Calculated properties

formula & symmetry & functional & anisotropic Eliashberg T$_c$ [K] \\
\hline
orthorhombic V$_3$BN & Cmcm & anisotropic Eliashberg theory in PBEsol & 0.5 \\
tetragonal MoTiC$_2$ & I4$_1$/amd & anisotropic Eliashberg theory in PBEsol & 19.9 \\